compound  symmetry  system  expt.  functional  result
RhGdF6  R-3  -  -  DFT (PBE)  density ρ 4.50 g cm⁻³; energy above the convex hull of competing phases 24 meV atom⁻¹; cohesive energy 4.81 eV/atom
CdSr3Cl8  R-3m  -  -  vdW-DF3-opt2  density ρ 3.11 g cm⁻³
PbAg2SrSe4  I222  -  -  r²SCAN+rVV10  density ρ 6.41 g cm⁻³; energy above the convex hull of competing phases 126 meV atom⁻¹; cohesive energy 3.47 eV/atom; D(EF) 0.30 per eV per atom
CuTi2ScB5  Cmcm  spin-restricted  -  r2SCAN meta-GGA  density ρ 4.88 g cm⁻³; cohesive energy 6.27 eV/atom; D(EF) 0.156 per eV per atom
LaGeB  I4_1md  -  -  DFT (PBEsol)  density ρ 6.87 g cm⁻³; D(EF) 0.15 per eV per atom
B3O4Cl  Fdd2  -  -  DFT (PBE)  density ρ 1.80 g cm⁻³; energy above the convex hull of competing phases 6 meV atom⁻¹; cohesive energy 6.22 eV/atom
Ce3Si5  P-62m  -  -  r2SCAN meta-GGA  density ρ 5.27 g cm⁻³; energy above the convex hull of competing phases 7 meV atom⁻¹; cohesive energy 5.11 eV/atom; D(EF) 0.42 per eV per atom
AcPaO4  R-3m  -  -  r2SCAN meta-GGA  density ρ 9.69 g cm⁻³
V2ZnCdO6  P-1  -  -  r2SCAN meta-GGA  density ρ 4.94 g cm⁻³; energy above the convex hull of competing phases 33 meV atom⁻¹; cohesive energy 5.06 eV/atom
t-FeLiO2  Pna2_1  -  FeLiO2 (cubic, Fm-3m): density 4.368 g/cm³ (single crystal)  r2SCAN meta-GGA  density ρ 3.60 g cm⁻³; cohesive energy 4.91 eV/atom
MgCa2N  P6_3/mmc  -  -  r2SCAN meta-GGA  density ρ 2.05 g cm⁻³; energy above the convex hull of competing phases 59 meV atom⁻¹; cohesive energy 3.30 eV/atom; D(EF) 0.32 per eV per atom
GaS  C2/m  -  GaS (hexagonal, P63/mmc): density 3.75 g/cm³  r²SCAN+rVV10  density ρ 3.95 g cm⁻³; energy above the convex hull of competing phases 73 meV atom⁻¹; cohesive energy 3.76 eV/atom
Fe2Co2O7  C2  -  -  r²SCAN+U  density ρ 3.89 g cm⁻³
YLuLi2O4  I-4m2  -  -  r2SCAN meta-GGA  density ρ 5.77 g cm⁻³; energy above the convex hull of competing phases 22 meV atom⁻¹; cohesive energy 6.03 eV/atom
LuOCl  P63mc  -  -  r²SCAN+rVV10  density ρ 6.93 g cm⁻³; energy above the convex hull of competing phases -106 meV atom⁻¹; cohesive energy 6.37 eV/atom
CoSr2O3Cl  I4mm  -  -  r²SCAN+U  density ρ 4.45 g cm⁻³; energy above the convex hull of competing phases 28 meV atom⁻¹
K2Ba2W3O12  P1  -  -  DFT-LDA  density ρ 5.07 g cm⁻³
AlGaZnTe4  I-4  -  -  r²SCAN+rVV10  density ρ 5.27 g cm⁻³; energy above the convex hull of competing phases 1 meV atom⁻¹; cohesive energy 3.14 eV/atom
PbI2  P-3m1  -  density 6.2 g/cm³ (300 K)  DFT-LDA  density ρ 6.52 g cm⁻³
Sc2ZnSi2  P4/mbm  -  -  r2SCAN meta-GGA  density ρ 4.09 g cm⁻³; energy above the convex hull of competing phases -1 meV atom⁻¹; cohesive energy 4.48 eV/atom; D(EF) 0.24 per eV per atom
Pd4Pt3Cu4  C2/m  -  -  DFT-LDA  density ρ 14.36 g cm⁻³; D(EF) 0.93 per eV per atom
Mo2VCrO6  R3  -  -  r²SCAN+U  density ρ 5.93 g cm⁻³; energy above the convex hull of competing phases 7 meV atom⁻¹
RuTiGe  Ima2  -  -  r2SCAN meta-GGA  density ρ 8.28 g cm⁻³; energy above the convex hull of competing phases 7 meV atom⁻¹; cohesive energy 5.68 eV/atom; D(EF) 0.30 per eV per atom
Mn3As2  Pn-3m  -  -  r2SCAN meta-GGA  density ρ 5.14 g cm⁻³; cohesive energy 3.41 eV/atom